We ran r²SCAN on Ti2WIn (P4/mmm) and found that its minimum titanium–tungsten bond distance d<sub>min</sub> is 2.73 angstrom and its minimum titanium–indium bond distance d<sub>min</sub> is 2.94 angstrom.

When Ca2Pd12P7 (P-3) is calculated with r²SCAN, the minimum palladium–phosphorus bond distance d<sub>min</sub> is 2.35 angstrom and the minimum calcium–phosphorus bond distance d<sub>min</sub> is 3.05 angstrom.

When C<sub>17</sub>H<sub>13</sub>N<sub>3</sub>O<sub>6</sub> (No. 2) is calculated with r2SCAN+rVV10, the minimum carbon–hydrogen bond distance d<sub>min</sub> is 1.08 angstrom, the minimum oxygen–nitrogen bond distance d<sub>min</sub> is 1.22 angstrom and the C–C nearest-neighbor distance is 1.37 angstrom.

We ran r²SCAN on Na<sub>2</sub>PdS<sub>2</sub> (No. 71) and found that its minimum palladium–sulfur bond distance d<sub>min</sub> is 2.36 angstrom and its minimum sodium–sulfur bond distance d<sub>min</sub> is 2.99 angstrom.

When AuSb (No. 63) is calculated with r2SCAN+rVV10, the minimum gold–antimony bond distance d<sub>min</sub> is 2.73 angstrom.

When LiSc<sub>5</sub>S<sub>8</sub> (No. 216) is calculated with r²SCAN, the minimum lithium–sulfur bond distance d<sub>min</sub> is 2.45 angstrom and the minimum scandium–sulfur bond distance d<sub>min</sub> is 2.46 angstrom.

We ran r²SCAN on Ag2Au5Ge2 (P-1) and found that its minimum gold–germanium bond distance d<sub>min</sub> is 2.60 angstrom and its minimum silver–germanium bond distance d<sub>min</sub> is 2.83 angstrom.

When YScRh4 (F-43m) is calculated with r²SCAN, the Rh–Rh nearest-neighbor distance is 2.61 angstrom, the minimum scandium–rhodium bond distance d<sub>min</sub> is 3.07 angstrom and the minimum yttrium–rhodium bond distance d<sub>min</sub> is 3.07 angstrom.

When NaLi6BiO6 (R-3m) is calculated with r²SCAN, the minimum lithium–oxygen bond distance d<sub>min</sub> is 1.92 angstrom, the minimum bismuth–oxygen bond distance d<sub>min</sub> is 2.12 angstrom and the minimum sodium–lithium bond distance d<sub>min</sub> is 2.99 angstrom.

When La<sub>3</sub>Mg<sub>9</sub>Ag<sub>2</sub> (No. 71) is calculated with r²SCAN, the minimum magnesium–silver bond distance d<sub>min</sub> is 2.83 angstrom, the Mg–Mg nearest-neighbor distance is 2.99 angstrom, the minimum lanthanum–silver bond distance d<sub>min</sub> is 3.24 angstrom and the minimum lanthanum–magnesium bond distance d<sub>min</sub> is 3.41 angstrom.

We ran r²SCAN on Y<sub>5</sub>ZnAl<sub>4</sub> (No. 123) and found that its minimum yttrium–zinc bond distance d<sub>min</sub> is 3.08 angstrom and its minimum yttrium–aluminum bond distance d<sub>min</sub> is 3.12 angstrom.

When Hf<sub>6</sub>NbIn<sub>5</sub> (No. 65) is calculated with r²SCAN, the minimum hafnium–niobium bond distance d<sub>min</sub> is 2.99 angstrom and the minimum hafnium–indium bond distance d<sub>min</sub> is 3.00 angstrom.

We ran r²SCAN on Li<sub>3</sub>Ag<sub>4</sub>Zn<sub>2</sub> (No. 164) and found that its minimum silver–zinc bond distance d<sub>min</sub> is 2.70 angstrom, its minimum lithium–silver bond distance d<sub>min</sub> is 2.70 angstrom and its Li–Li nearest-neighbor distance is 2.71 angstrom.

We ran r2SCAN+rVV10 on gamma-NH<sub>4</sub>I and found that its minimum nitrogen–hydrogen bond distance d<sub>min</sub> is 1.03 angstrom and its minimum hydrogen–iodine bond distance d<sub>min</sub> is 2.63 angstrom.

We ran r2SCAN+U on FrGaCr<sub>2</sub>O<sub>8</sub> (No. 147) and found that its minimum chromium–oxygen bond distance d<sub>min</sub> is 1.60 angstrom, its minimum gallium–oxygen bond distance d<sub>min</sub> is 1.96 angstrom and its minimum francium–oxygen bond distance d<sub>min</sub> is 3.18 angstrom.

When Y<sub>3</sub>Mg<sub>3</sub>Au<sub>2</sub>Zn (No. 189) is calculated with r²SCAN, the minimum magnesium–zinc bond distance d<sub>min</sub> is 2.75 angstrom, the minimum magnesium–gold bond distance d<sub>min</sub> is 2.94 angstrom and the minimum yttrium–gold bond distance d<sub>min</sub> is 3.06 angstrom.

We ran r²SCAN on Y4Pd2Ga5 (P2/m) and found that its minimum palladium–gallium bond distance d<sub>min</sub> is 2.68 angstrom, its Ga–Ga nearest-neighbor distance is 2.71 angstrom and its minimum yttrium–palladium bond distance d<sub>min</sub> is 2.85 angstrom.

We ran r²SCAN on Heusler Co2NbAl (Fm-3m) and found that its minimum cobalt–aluminum bond distance d<sub>min</sub> is 2.57 angstrom and its minimum cobalt–niobium bond distance d<sub>min</sub> is 2.57 angstrom.

When C<sub>17</sub>H<sub>13</sub>AgClN<sub>3</sub>O<sub>4</sub>S (No. 2) is calculated with r2SCAN+rVV10, the minimum nitrogen–hydrogen bond distance d<sub>min</sub> is 1.02 angstrom, the minimum carbon–hydrogen bond distance d<sub>min</sub> is 1.08 angstrom, the minimum carbon–oxygen bond distance d<sub>min</sub> is 1.25 angstrom, the minimum carbon–nitrogen bond distance d<sub>min</sub> is 1.34 angstrom, the C–C nearest-neighbor distance is 1.38 angstrom and the minimum oxygen–sulfur bond distance d<sub>min</sub> is 1.44 angstrom.

We ran r²SCAN on CaSn<sub>3</sub>S<sub>4</sub> (No. 65) and found that its minimum calcium–sulfur bond distance d<sub>min</sub> is 2.86 angstrom and its minimum tin–sulfur bond distance d<sub>min</sub> is 2.90 angstrom.

We ran r²SCAN on CaPtBi (Pnma) and found that its minimum platinum–bismuth bond distance d<sub>min</sub> is 2.76 angstrom and its minimum calcium–platinum bond distance d<sub>min</sub> is 3.14 angstrom.

When YPu<sub>3</sub>Te<sub>4</sub> (No. 65) is calculated with r2SCAN+rVV10, the minimum yttrium–tellurium bond distance d<sub>min</sub> is 3.09 angstrom and the minimum plutonium–tellurium bond distance d<sub>min</sub> is 3.13 angstrom.

We ran r²SCAN on KLiBe<sub>2</sub>As<sub>2</sub> (No. 164) and found that its minimum beryllium–arsenic bond distance d<sub>min</sub> is 2.21 angstrom, its minimum lithium–beryllium bond distance d<sub>min</sub> is 2.83 angstrom and its minimum potassium–arsenic bond distance d<sub>min</sub> is 3.41 angstrom.

When LaPtZnGe<sub>2</sub> (No. 129) is calculated with r²SCAN, the minimum platinum–germanium bond distance d<sub>min</sub> is 2.49 angstrom, the minimum zinc–germanium bond distance d<sub>min</sub> is 2.62 angstrom and the minimum lanthanum–germanium bond distance d<sub>min</sub> is 3.32 angstrom.